Formula; Space group; Method; Longitudinal sound velocity v_l (polycrystalline average) [km/s]; v_t (polycrystal) [km/s]; Θ_D (elastic) [K]
Y4Mg3In14Sn3N24; P3; r2SCAN, from the elastic constants; 5.87; 3.05; 410